MgSn(CO$_{3}$)$_{2}$ [R$\bar{3}$, #148], temperature: 300; self-consistent phonons (a learned potential corrected by r²SCAN, on DFT's structure as the potential relaxed it when warm); lowest static frequency in the superlattice at 300 K by SCPH in a potential corrected to r2SCAN: 29 cm⁻¹; static frequency of the softest mode that doubles the cell at 300 K by SCPH in a potential corrected to r2SCAN: 29 cm⁻¹; static frequency of the lowest optical mode at Γ at 300 K by SCPH in a potential corrected to r2SCAN: 82 cm⁻¹; static frequency of the lowest optical mode at Γ, if it's polar, at 300 K by SCPH in a potential corrected to r2SCAN: 82 cm⁻¹; anharmonicity σ, with zero-point motion, at 300 K by SCPH in a potential corrected to r2SCAN: 0.25; volume at 300 K by SCPH in a potential corrected to r2SCAN: 11.59 Å³ per atom